Computed values

According to DFT-r2SCAN, ScWRu2 (space group Fm-3m) has a cell volume V (Z = 4) of 245.3 Å³.

According to DFT-r2SCAN, Y6AsP3S2 (space group C2/m, no. 12) has a cell volume V (24 atoms) of 543.6 Å³.

According to DFT-r2SCAN, Lu3Ni2Au (space group P4/mmm) has a cell volume V of 113.9 Å³, a number of formula units Z of 1 and a volume per atom of 18.98 Å³.

According to SevenNet-l3i5+D3(BJ) (machine-learned potential), AgSe2O5 (space group C2/c, no. 15) has a cell volume V (32 atoms) of 503.5 Å³.